First-principles data

r²SCAN gives SrCaCu (Cmcm) a lowest volume plasmon energy E_p of 5.15 eV, a LSPR quality factor −ε′/ε″ (λ = 633 nm) of 1.3, a fraction of incident sunlight absorbed by an opaque specimen of 32 % and a light transmittance τ_v of a 10 nm layer of 54 %.